Calculated properties

Cu6Se8SnW (No. 216), V_Se defect, Wyckoff site 16e at 0.38, 0.38, 0.38, growth conditions giving the lowest defect formation energy; r²SCAN with HSE06 band edges (remark: further charges may be stable); formation energy with Fermi level at valence band top (charge 0) 1.32 eV
rock-salt LaP (Fm-3m), interstitial Li, in the growth that favours it most; r²SCAN+rVV10 with HSE06 band edges (remark: Its formation energy is below zero at every Fermi level, so either the crystal takes up this defect in bulk, or a competing phase that would limit it isn't listed); formation energy with Fermi level at valence band top (charge +1) -0.40 eV; formation energy with Fermi level at valence band top (charge 0) -0.27 eV